Simulation summary

| Formula | Space group | Functional | Remark | Result |
|---|---|---|---|---|
| ordered In0.5Al0.5P0.5Sb0.5 | P3m1 | PET-OMat-S (machine-learned potential) | - | unit cell volume (4 atoms) 111.8 Å³ |
| polar orthorhombic ZrO2 | - | rigid-ion Morse (force field) | - | conventional cell volume (Z = 4) 137.0 Å³ |
| CoTi3Zr3SeS | P-6 | DFT-LDA | - | unit cell volume (9 atoms) 142.8 Å³; volume per atom 15.87 Å³ |
| Fe6TmSi6 | Cmcm | GGA-PBE | - | unit cell volume 650.0 Å³; number of atoms in the cell 52 |
| Ir8Sc7Rb15O30 | C2/m | HSE | - | volume of the conventional unit cell (Z = 2) 1692 Å³ |
| GdPd2Sb | Fm-3m | r²SCAN | - | cell volume (16 atoms) 315.8 Å³ |
| Ni2C | P-62m | r²SCAN | - | unit-cell volume 76.87 Å³; number of atoms in the cell 9 |
| TiMg3SrN4 | Cm | r²SCAN | - | unit cell volume (Z = 2) 241.2 Å³ |
| AgNa2K3F9 | C2/m | r²SCAN | - | unit-cell volume (30 atoms) 460.5 Å³; volume per atom 15.35 Å³ |
| InAg2Ca5 | I4/mcm | r²SCAN | - | cell volume V 972.8 Å³; number of atoms in the cell 32 |
| LaCsO2 | P4mm | MACE-MPA-0 (machine-learned potential) | doubtful: it relaxed to a cell whose proportions differ from the given one's by over 8% | conventional cell volume (4 atoms) 100.5 Å³ |
| Au4TiSc3 | P4/mmm | r²SCAN | - | unit-cell volume (Z = 1) 150.7 Å³ |
| Bi2Zn2Cs | I4/mmm | r²SCAN | - | unit cell volume 324.0 Å³; number of atoms in the cell 10 |
| Ba2OTe | P4/nmm | r2SCAN+rVV10 | - | volume of the conventional unit cell 254.5 Å³; number of atoms in the cell 8 |
| CaGeTe2 | R-3m | DFT-LDA | - | cell volume V (hexagonal axes, 12 atoms) 333.5 Å³ |
| Cu3Sn | P63/mmc | r²SCAN | - | cell volume 112.7 Å³; number of atoms in the cell 8 |
| PtRbF6 | R-3m | r²SCAN | - | conventional cell volume (hexagonal axes, Z = 3) 383.8 Å³ |
| AlInMgO4 | R3m | GGA-PBE | - | unit-cell volume (hexagonal axes) 245.7 Å³; number of atoms in the cell 21 |
| Cd2Zn2Se3Te | P3m1 | GGA-PBEsol | - | unit-cell volume 213.4 Å³; number of formula units Z 1 |
| Y3GaO6 | Cmc21 | GGA-PBEsol | - | volume of the conventional unit cell (40 atoms) 521.6 Å³; volume per atom 13.04 Å³ |
| vacancy-ordered double perovskite Rb2SeBr6 | - | GGA-PBEsol | - | conventional cell volume 1149 Å³; number of atoms in the cell 36 |
| PdCoTi2 | P4/mmm | MACE-MPA-0 (machine-learned potential) | - | cell volume V (Z = 1) 57.45 Å³ |
| RhNiIn2 | P4/mmm | HSE | - | unit cell volume 63.54 Å³; number of atoms in the cell 4 |
| WSi | P-6m2 | PET-OMat-S (machine-learned potential) | - | unit-cell volume 29.80 Å³; number of atoms in the cell 2; volume per atom 14.90 Å³ |